First-principles data

formula & space group & system & method & result \\
\hline
LuScPd₄Ag₄ & Amm2, No. 38 & spin-orbit: if heavy & the Boltzmann equation for a metal (on r²SCAN's electron-phonon coupling, with PBEsol's spin-orbit correction) & resistivity due to phonon scattering at 300 K, calculated with the r2SCAN functional and any correction for spin-orbit interaction 7.53 μΩ·cm; r2SCAN electron-phonon resistivity at 300 K in the lowest-resistivity direction, including any SOC correction 5.00 μΩ·cm; resistivity along the most resistive direction divided by that along the least resistive (r²SCAN, any spin-orbit correction included) 2.56; r2SCAN electron mean free path at 300 K, including any spin-orbit correction 37.7 nm; Drude relaxation time at 300 K (r2SCAN, with any spin-orbit correction) 45.8 fs; 300 K resistivity of 8-nm-wide square nanowires from r2SCAN, corrected for spin-orbit interaction where applicable 16.8 μΩ·cm \\
inverse perovskite Ca₃TlN & - & spin-orbit: if heavy & the Boltzmann equation for a metal (on r²SCAN's electron-phonon coupling, with PBEsol's spin-orbit correction) & resistivity due to phonon scattering at 300 K, calculated with the r2SCAN functional and any correction for spin-orbit interaction 47.96 μΩ·cm; r2SCAN electron-phonon resistivity at 300 K in the lowest-resistivity direction, including any SOC correction 47.96 μΩ·cm; resistivity along the most resistive direction divided by that along the least resistive (r²SCAN, any spin-orbit correction included) 1.00; r2SCAN electron mean free path at 300 K, including any spin-orbit correction 4.9 nm; Drude scattering time τ at 300 K 11.3 fs; 300 K resistivity of 8-nm-wide square nanowires from r2SCAN, corrected for spin-orbit interaction where applicable 60.9 μΩ·cm \\